Computed values

| Formula | Space group | System | Method | Remark | Result |
|---|---|---|---|---|---|
| CsSmMnSe3 | #63 | at a temperature of 600 K | r2SCAN+rVV10 | - | median vg of heat-carrying phonons along the direction of lowest κ 1.1 km s⁻¹; median τph (heat carriers, lowest-κ direction) 7.5 ps |
| amorphous Si56Ti21Ca13B10 oxide | - | - | r2SCAN+rVV10 | a learned potential made the glass | density 2.60 g/cm³ |
| Rb4Te2S5 | #8 | - | r2SCAN+rVV10 | - | me* 0.81 mₑ |
| Hf2Ga3Al | Cmmm | - | r²SCAN | - | D(EF) 0.29 per eV per atom |
| FeCu4Al5 | #123 | - | r²SCAN | - | volume 12.7 Å³ per atom |
| K2NaSbS2Se2 | Fmm2 | - | MN15-L | - | mh* (harmonic average over directions) 1.223 mₑ |
| V2MoGe6 | #21 | - | r²SCAN | - | volume 14.7 Å³ per atom |
| ScIn3(PO4)4 | #115 | - | r²SCAN | - | volume 10.9 Å³ per atom |